Computed values

| Formula | Space group | Functional | Mean atoms-in-molecules (AIM) basin volume for Co [Å^3] | Mean atoms-in-molecules (AIM) basin volume for As [Å^3] | Mean atoms-in-molecules (AIM) basin volume for F [Å^3] |
|---|---|---|---|---|---|
| monoclinic CoAs4F18 | P2_1/c, No. 14 | r2SCAN+U+rVV10 | 9.0 | 11.0 | 14.2 |